First-principles data

Compound & Symmetry & System & Functional & Result & expt. \\
\hline
Ti2NbAlC & P4/mmm, no. 123 & - & DFT-r2SCAN & volume 14.8 Å3/atom & - \\
CoNi3Al4 & Pmmm, no. 47 & -1% equibiaxial strain in (100) & LAK & density of states within about 0.2 eV of the Fermi energy 0.505 states/eV per atom & - \\
C14 Laves phase TiFe2 & P6_3/mmc, no. 194 & - & DFT-r2SCAN & enthalpy of formation -0.21 eV/atom & formation enthalpy = -87.4 kJ/mol (hexagonal, 298 K) \\
Zn3Sn & P-1 & - & DFT-r2SCAN & elastic stiffness C11 120 GPa; elastic stiffness C12 41.2 GPa; elastic stiffness C13 40.1 GPa; elastic stiffness C22 114 GPa; elastic stiffness C23 38.9 GPa; elastic stiffness C33 70.2 GPa & - \\